Computed values

Formula & Space group & Theory & Result \\
\hline
A15 GaMo3 & - & rev-vdW-DF2 & unit cell volume (8 atoms) 120.8 Å³; volume per atom 15.10 Å³ \\
orthorhombic AuRh5Zr6 & Immm & r2SCAN & unit cell volume 434.9 Å³; number of atoms in the cell 24; volume per atom 18.12 Å³ \\
stannite Cu2HgS4Sn & - & r2SCAN & unit cell volume 341.3 Å³; number of atoms in the cell 16; volume per atom 21.33 Å³ \\
rhombohedral Cd6Se5Te & R3 & Stillinger-Weber (force field) & unit cell volume (hexagonal axes) 1032 Å³; number of formula units Z 3 \\
monoclinic Cd3SeTe2 & Cc & r²SCAN+rVV10 & unit cell volume 777.4 Å³; number of atoms in the cell 24 \\
cubic AlNpOs2 & Fm-3m & r2SCAN & unit cell volume (Z = 4) 266.6 Å³ \\
orthorhombic Cu44Ge5Ni & Pmm2 & PBEsol & unit cell volume (50 atoms) 586.0 Å³ \\
Sc6Cu2Al & Immm & r²SCAN+rVV10 & unit cell volume 733.0 Å³; number of atoms in the cell 36 \\